Computed values

## B2 ZnAu (space group No. 221)
r2SCAN results
unit-cell volume: 31.20 Å³
number of formula units Z: 1

## orthorhombic GaIn4PAs4 (space group No. 44)
PBEsol results
unit-cell volume (20 atoms): 529.7 Å³

## HgZnSn2P4 (space group I-4)
r2SCAN results
unit-cell volume: 383.5 Å³
number of atoms in the cell: 16
volume per atom: 23.97 Å³

## rhombohedral BiTlTeSe (space group No. 160)
r2SCAN+rVV10 results
unit-cell volume (hexagonal axes): 384.8 Å³
number of atoms in the cell: 12